First-principles data

crystal & symmetry & theory & result \\
\hline
orthorhombic LuZnAl & Imma & DFT (r2SCAN) & orientationally averaged unscreened plasma frequency 5.206 eV; ⟨ρλ⟩ (orientational average) 12.06 10⁻¹⁶ Ω m² \\
hexagonal LaAuZn & P6₃/mmc & DFT (r2SCAN) & enthalpy of formation -0.7 eV atom⁻¹ \\